Simulation summary

InZr4Te8 (space group R-3m) was studied in r²SCAN, where its conventional cell volume (hexagonal axes, 39 atoms) equals 1344 Å³.
Within r²SCAN, Rb3PuNb2O8 (space group P-3m1) is found to have a conventional cell volume (Z = 1) of 268.7 Å³.
Sr2Zn3Al2 (space group C2/m) was studied in r²SCAN, where its unit cell volume (Z = 2) equals 320.6 Å³ and its volume per atom equals 22.90 Å³.
MgGa2SiN4 (space group Pmm2) was studied in DFT-LDA, where its unit cell volume (Z = 1) equals 87.07 Å³.
In6S7 (hexaindium heptasulfide) (space group P2_1/m) was studied in GGA-PBEsol, where its cell volume V (26 atoms) equals 584.7 Å³.
Within r²SCAN+rVV10, A15 V3Sn (space group Pm-3n) is found to have a cell volume (Z = 2) of 119.2 Å³.
RuAsSe (space group P21/c) was studied in GGA-PBEsol, where its volume of the conventional unit cell equals 207.5 Å³ and its number of atoms in the cell equals 12.
LuY3ZrIn3 (space group P-31m) was studied in r²SCAN, where its volume of the unit cell equals 438.2 Å³ and its number of formula units Z equals 2.
GeZnO2 (space group P4mm) was studied in rev-vdW-DF2, where its unit-cell volume (4 atoms) equals 60.22 Å³.
Hf16N15 (space group Im-3m) was studied in r²SCAN, where its cell volume V equals 740.9 Å³ and its number of formula units Z equals 2.
Within GGA-PBEsol, Hg2Mg3STe4 (space group Cm) is found to have a unit cell volume of 635.7 Å³ and a number of formula units Z of 2.
Within GGA-PBE, Si6CGe5 (space group Cm) is found to have a unit cell volume of 472.2 Å³ and a number of atoms in the cell of 24.
Ti2W2VN5 (space group I4mm) was studied in GGA-PBEsol, where its cell volume V (Z = 2) equals 189.4 Å³ and its volume per atom equals 9.471 Å³.
Within PET-OMat-S+D3(BJ) (machine-learned potential), InGaAlAs3 (space group Pm) is found to have a cell volume of 295.6 Å³ and a number of atoms in the cell of 12.
Zn2Hg2S3Te (space group R3m) was studied in GGA-PBEsol, where its unit-cell volume (hexagonal axes) equals 588.2 Å³ and its number of formula units Z equals 3.
Within RPBE, RhPb (space group P6/mmm) is found to have a unit-cell volume (Z = 3) of 132.8 Å³.
Within DFT-LDA, PbCdSTe (space group R3m) is found to have a cell volume V (hexagonal axes, 24 atoms) of 788.3 Å³.
Ti3SSe5 (space group P3m1) was studied in r²SCAN+D3(BJ), where its conventional cell volume equals 192.2 Å³ and its number of atoms in the cell equals 9.
Zr4InSiC2 (space group P-6m2) was studied in PET-OMat-S (machine-learned potential), where its volume of the conventional unit cell equals 139.0 Å³ and its number of formula units Z equals 1.
Within vdW-DF-cx, ScAg3P2O8 (space group C2/m) is found to have a volume of the unit cell (Z = 2) of 345.2 Å³.
Within GGA-PBEsol, TaVC (space group P-3m1) is found to have a unit cell volume (6 atoms) of 73.25 Å³.
Within r²SCAN, LaCu3Al2 (space group Cmcm) is found to have a unit-cell volume of 417.4 Å³ and a number of formula units Z of 4.
filled skutterudite CeOs4P12 was studied in r²SCAN, at 300 K with vibrations, where its unit cell volume (34 atoms) equals 533.5 Å³.
CsBSe3 (space group P2_1/c) was studied in SevenNet-0 (machine-learned potential), where its unit-cell volume (Z = 4) equals 624.8 Å³.
Within r²SCAN, Cs3Li3As2 (space group P-3m1) is found to have a unit-cell volume of 284.7 Å³ and a number of formula units Z of 1.
In2AlN3 (space group P3m1) was studied in AM05, where its unit cell volume equals 82.66 Å³ and its number of atoms in the cell equals 6.
Within r²SCAN+D3(BJ), Zr2Se3Te (space group P-6m2) is found to have a unit cell volume of 319.5 Å³, a number of formula units Z of 2 and a volume per atom of 26.63 Å³.
Within r²SCAN, Sr2AlO3Br (space group P2_1/c) is found to have a cell volume (28 atoms) of 546.0 Å³.
Within r²SCAN, Y2MnNi4P3 (space group P-4m2) is found to have a cell volume of 143.6 Å³, a number of atoms in the cell of 10 and a volume per atom of 14.36 Å³.
Pm2O3 (promethium oxide) (space group C2/m) was studied in r²SCAN, where its unit-cell volume equals 458.7 Å³ and its number of formula units Z equals 6.
CaAl2Si2-type BaMg2As2 (space group P-3m1) was studied in r²SCAN, where its cell volume V (5 atoms) equals 135.9 Å³ and its volume per atom equals 27.18 Å³.
Within DFT-LDA, BaSrTi2O6 (space group R3m) is found to have a unit cell volume (hexagonal axes, 30 atoms) of 356.0 Å³.